{"compound": "Si, doped with 10^19.71 cm⁻³ B, grown at 1200 °C", "method": "r2SCAN", "remark": "in holes, at the solubility limit", "log10 of the doping limit per cubic centimeter": 20.15}